Calculated properties

Q: What does r²SCAN+rVV10 give for AsS2Sn6Te3 (C2/m, No. 12)?
A: The band centre from the Fermi level (filled shells, As 4p) is -3.15 eV, the electrons per atom (filled shells, Te 5s) is 1.8, the band centre from the Fermi level (filled shells, Te 5s) is -11.47 eV, the electrons per atom (filled shells, Te 5p) is 4.3, the band centre from the Fermi level (filled shells, Te 5p) is -3.01 eV and the electrons per atom (filled shells, S 3p) is 4.6.

Task: estimate the r²SCAN result for AgGdS3Yb (C2/m, No. 12).
Answer: band centre from the Fermi level (filled shells, Yb 4f) -0.17 eV, electrons per atom (filled shells, S 3p) 4.7 and band centre from the Fermi level (filled shells, S 3p) -4.17 eV

Q: What does r²SCAN+rVV10 give for Ag3SnCl8 (C222)?
A: The band centre from the Fermi level (filled shells, Cl 3p) is -2.95 eV.

Task: estimate the r²SCAN result for EuPdSb (Pnma, No. 62).
Answer: band centre from the Fermi level (filled shells, Sb 5s) -9.63 eV, electrons per atom (filled shells, Sb 5p) 3.5 and band centre from the Fermi level (filled shells, Sb 5p) -2.79 eV

Task: estimate the r²SCAN+rVV10 result for Bi2Ca2In (P6_3/mmc, No. 194).
Answer: band centre from the Fermi level (filled shells, Bi 6p) -2.16 eV

Task: estimate the r²SCAN+rVV10 result for Cd2Eu2KSb3 (Pnma, No. 62).
Answer: band centre from the Fermi level (filled shells, Cd 4d) -9.70 eV, electrons per atom (filled shells, Sb 5s) 1.6, band centre from the Fermi level (filled shells, Sb 5s) -9.59 eV, electrons per atom (filled shells, Sb 5p) 4.2 and band centre from the Fermi level (filled shells, Sb 5p) -2.57 eV

Task: estimate the r²SCAN+rVV10 result for EuGeRbS4 (P2_1, No. 4).
Answer: band centre from the Fermi level (filled shells, Ge 4s) -9.75 eV, electrons per atom (filled shells, Ge 4p) 2.2, electrons per atom (filled shells, S 3p) 4.7 and band centre from the Fermi level (filled shells, S 3p) -1.81 eV

Q: What does r²SCAN+rVV10 give for As3La8PtTe4 (R-3m, No. 166)?
A: The band centre from the Fermi level (filled shells, As 4s) is -10.50 eV, the electrons per atom (filled shells, As 4p) is 3.8, the band centre from the Fermi level (filled shells, As 4p) is -2.51 eV, the electrons per atom (filled shells, Te 5s) is 1.6, the band centre from the Fermi level (filled shells, Te 5s) is -11.83 eV and the electrons per atom (filled shells, Te 5p) is 4.4.